Calculated properties

compound; space group; functional; ratio of absorption cross-section to particle volume for a small sphere suspended in water at wavelengths of 400 to 700 nm [μm²/μm³]; ratio of absorption cross-section to particle volume for a small sphere suspended in water at wavelengths of 700 to 1350 nm [μm²/μm³]
Sc3Ni2In3; P-62m; r2SCAN; 17; 5.1